{"compound": "CaGeS2", "space_group": "Fd-3m", "method": "DFT-PBEsol", "unit cell volume [Å³]": 1349, "number of atoms in the cell": 64, "volume per atom [Å³]": 21.08}
{"compound": "GeTaCSn", "space_group": "P3m1", "method": "SevenNet-l3i5 (machine-learned potential)", "unit cell volume [Å³]": 77.48, "number of atoms in the cell": 4, "volume per atom [Å³]": 19.37}
{"compound": "monoclinic Nb2Ti5", "space_group": "C2/c", "method": "DFT-r2SCAN", "unit cell volume [Å³]": 491.1, "number of formula units Z": 4}
{"compound": "EuRhAl4SiGe", "space_group": "I4/mmm", "method": "DFT-PBEsol", "unit cell volume [Å³]": 572.1, "number of formula units Z": 4}
{"compound": "cubic Ag2F6FeLi", "space_group": "Fm-3m", "method": "r2SCAN+U", "unit cell volume (Z = 4) [Å³]": 472.4}
{"compound": "orthorhombic Cd2Hg2SSeTe2", "space_group": "Pmm2", "method": "PBE+D3(BJ)", "unit cell volume [Å³]": 250.6, "number of formula units Z": 1, "volume per atom [Å³]": 31.32}
{"compound": "tetragonal BrCl4IK2S", "space_group": "I4", "method": "DFT-PBEsol", "unit cell volume [Å³]": 509.7, "number of atoms in the cell": 18}
{"compound": "orthorhombic Ge5Se4Te", "space_group": "Immm", "method": "rev-vdW-DF2", "unit cell volume [Å³]": 482.2, "number of formula units Z": 2, "volume per atom [Å³]": 24.11}
{"compound": "Nb5MoB12", "space_group": "Pmmm", "method": "DFT-r2SCAN", "unit cell volume (18 atoms) [Å³]": 164.9, "volume per atom [Å³]": 9.160}
{"compound": "Sr2HfSnO6", "space_group": "I4/m", "method": "SevenNet-0 (machine-learned potential)", "unit cell volume [Å³]": 276.8, "number of formula units Z": 2}
{"compound": "SmTiVFe10", "space_group": "Imm2", "method": "DFT-PBE", "unit cell volume [Å³]": 344.5, "number of atoms in the cell": 26}
{"compound": "ScAg8Zn2", "space_group": "C2/m", "method": "PET-OMAD-S (machine-learned potential)", "unit cell volume (22 atoms) [Å³]": 360.3}